Simulation summary

## 2H-SiGe
r²SCAN results
conventional cell volume: 85.57 Å³
number of formula units Z: 2

## ZnCo2Sc (Cmcm)
PBEsol results
conventional cell volume: 203.5 Å³
number of atoms in the cell: 16

## Mn4ThYGe4 (P4/mmm)
r²SCAN results
conventional cell volume: 184.7 Å³
number of atoms in the cell: 10
volume per atom: 18.47 Å³

## Mo4NbTi (F-43m)
LDA results
conventional cell volume: 388.7 Å³
number of formula units Z: 4

## KMgBi (P4/nmm)
PBE results
conventional cell volume (Z = 2): 207.1 Å³
volume per atom: 34.51 Å³

## hexagonal cadmium sulfide
r²SCAN results
conventional cell volume (Z = 2): 101.6 Å³

## Al11ZnMn4 (P4mm)
PBE results
conventional cell volume: 226.4 Å³
number of atoms in the cell: 16
volume per atom: 14.15 Å³

## LiNaO (I4/mmm)
PBE results
conventional cell volume (24 atoms): 374.6 Å³